Calculated properties

Formula; Symmetry; Method; Result
film of cubic GeTe(111) on InSe(0001) (P-6m2); -; r2SCAN+rVV10; "work of separation 0.34 J/m²; shortest distance across 3.32 Å; interface dipole -0.07 eV"
U2(PO4)3; No. 9; r2SCAN+U; magnetisation 0.12 T